DFT results

Within HSE06, GaAl4As5 (Cmc21) is found to have a net moment of 0.00 μB/atom.
MnTeS (F-43m) was studied in r²SCAN, where its net moment equals 0.00 μB/atom.
Within r²SCAN, HfNiIrGa (F-43m) is found to have a net moment of 0.00 μB/atom.
Within r2SCAN+rVV10, CeInSiS<sub>4</sub> (P-1) is found to have a net moment of 0.00 μB/atom.